Calculated properties

At the r2SCAN+rVV10 level, Rb2Ag2SrCl6 [C2/m] shows an electron density of states mass of 0.48 m_e, an effective density of conduction states at 300 K of 8.4e+18 per cm³, a distance to the next conduction band of 1.65 eV, a hole mass of 2.5 m_e, a hole density of states mass of 3.0 m_e and an effective density of valence states at 300 K of 1.3e+20 per cm³.
According to r2SCAN+rVV10, Sn3Se2S2 [C2/m] has a gap slope with pressure of -118 meV/GPa, a theoretical gap slope with log volume of 3.49 eV, a theoretical least direct gap slope with log volume of 2.07 eV and a hydrostatic bulk modulus of 29.7 GPa.
According to r2SCAN, YZrTaN3 [P21/m] has a volume of 12.4 Å³/atom.
At the PET-OMAD-S (machine-learned potential) level, ZnAl4As4S [R3m] shows a lowest optical phonon at the zone centre (negative if imaginary) of 47.86 cm⁻¹.